formula	space group	method	result
Ca<sub>10</sub>V<sub>6</sub>O<sub>25</sub>	No. 174	r2SCAN meta-GGA	first-order pressure coefficient of the electronic gap -6.3 meV/GPa; theoretical dE_g/d ln V 0.37 eV; theoretical derivative of the smallest direct gap with respect to ln V 0.29 eV; bulk modulus of elasticity 58.4 GPa
Ru4O3F9	P1	r2SCAN meta-GGA	first-order pressure coefficient of the electronic gap -14.7 meV/GPa; theoretical dE_g/d ln V 0.78 eV; theoretical derivative of the smallest direct gap with respect to ln V 0.50 eV; d(log moment)/d(log volume) 0.27; bulk modulus of elasticity 52.7 GPa
GaP<sub>2</sub>O<sub>6</sub>F	No. 15	r2SCAN meta-GGA	first-order pressure coefficient of the electronic gap 155 meV/GPa; theoretical dE_g/d ln V -8.75 eV; theoretical derivative of the smallest direct gap with respect to ln V -5.93 eV; bulk modulus of elasticity 56.3 GPa
ScSeS	No. 2	r2SCAN meta-GGA	first-order pressure coefficient of the electronic gap -90.8 meV/GPa; theoretical dE_g/d ln V 5.05 eV; theoretical derivative of the smallest direct gap with respect to ln V 4.48 eV; bulk modulus of elasticity 55.6 GPa
Sc3MoO6	R-3	r2SCAN+U	first-order pressure coefficient of the electronic gap -4.3 meV/GPa; theoretical dE_g/d ln V 0.80 eV; theoretical derivative of the smallest direct gap with respect to ln V 0.70 eV; d(log moment)/d(log volume) 0.13; bulk modulus of elasticity 185 GPa